First-principles data

## Ni2SbO3 (space group P-1)
r2SCAN+U results
nearest-neighbour Ni–O distance: 2.00 Å
nearest-neighbour Sb–O distance: 2.02 Å

## hexagonal MnTaNb2S6 (space group P6322)
r2SCAN+rVV10 results
net magnetization: 0.43 μ_B/atom